First-principles data

Q: What does a constant relaxation time in r2SCAN give for SnZnCdSb2Te in P3m1, no. 156 (temperature: 300, doping: 20)?
A: The Seebeck coefficient with 10²⁰ electrons per cm³ at 300 K from the bands alone is -67 μV/K and the Seebeck coefficient with 10²⁰ holes per cm³ at 300 K from the bands alone is 27 μV/K.